BiCa2SbO6 [R3] by r2SCAN meta-GGA -> C11 226 GPa, C12 112 GPa, C13 87.2 GPa, C33 134 GPa, C44 58.8 GPa, C14 1.1 GPa
In8RuP7F48 [P-1], (110)-oriented surface by r2SCAN meta-GGA -> surface energy γ 0.07 J m-2